SnSrS3 (Cmcm), at a temperature of 600 K by r2SCAN -> median mean free path (MFP) of heat-conducting phonons 12 nm, median group speed of heat-conducting phonon modes 2.6 km/s, median relaxation time of heat-carrying phonons 4.6 ps
In2MgTe2Se2 (C2) by r2SCAN+rVV10 -> elastic constant C44 22.8 GPa, elastic constant C55 9.1 GPa, elastic constant C66 21.1 GPa, elastic constant C15 -1.0 GPa, elastic constant C25 -0.4 GPa, elastic constant C35 0.6 GPa
C11H13NO3 (P-1) by r2SCAN+rVV10 shifted to the HSE06 gap -> long-wavelength refractive index 1.74, high-frequency relative permittivity 3.03, refractive index at a wavelength of 589 nm 1.79, birefringence Δn at long wavelengths 0.388, Δn(589 nm) 0.446, constringence 20
InTlK2Cl4 (P2/m) by r2SCAN+rVV10 shifted to the HSE06 gap -> photon energy hν at the 1 per micron onset of direct absorption 4.10 eV, theoretical E_onset − Eg 0.18 eV, photon energy hν at the 10 per micron onset of direct absorption 4.35 eV, α at 589 nm (direct transitions only) 0.00 per μm, ideal solar conversion efficiency of a 0.5 micron thick PV cell without phonon-assisted absorption 0.0 %
HfSSe (P3m1), (0001) in-plane biaxial strain of +2% by r2SCAN+D3(BJ) -> energy relative to the unstrained structure 9.228 meV/atom, average in-plane normal stress (+ tensile, − compressive) 3.011 GPa
orthorhombic silicon diarsenide, holes by HSE06 + SOC -> thermoelectric power (TEP) at 600 K with doping of 1e+18 per cubic centimetre 550 uV/K, thermoelectric power (TEP) at 600 K with doping of 1e+19 per cubic centimetre 355 uV/K, thermoelectric power (TEP) at 600 K with doping of 1e+20 per cubic centimetre 183 uV/K, thermoelectric power (TEP) at 600 K with doping of 1e+21 per cubic centimetre 58 uV/K
Cr5Se8 (P-3m1) by r2SCAN -> average volume of chromium atoms by Bader partitioning 10.5 Å³, average volume of selenium atoms by Bader partitioning 26.4 Å³
rhombohedral Sb2Se3 (R-3m) by r2SCAN+rVV10 -> avg. Bader charge (Sb) 0.98 e, avg. Bader charge (Se) -0.66 e
Pb2Rb2O3 (I2_13) by r2SCAN+rVV10 -> E_f -1.43 eV/atom
(101)-oriented FeNaK2O3 surface (Cmme), KFe termination above 2 O by r2SCAN+U -> height of occupied surface states above the valence-band maximum (VBM) 0.36 eV, lowest empty surface level below the bottom of the conduction band 1.38 eV, average surface stress (fxx + fyy)/2 (positive in tension) 0.2 N/m
NiGaO3 (P21/m) by r2SCAN+U -> density ρ 5.47 g cm⁻³, formation energy with respect to competing phases 37 meV/atom
Ni3Th3As4 (I-43d) by HSE06 -> theoretical Eg^dir 1.62 eV